Calculations on a (001)-oriented surface of orthorhombic MoRb2S4 (Pnma) (outermost layer Rb, subsurface 2 S, from the bulk band edges) with HSE06 yield an E_vac − E_VBM of 5.5 eV.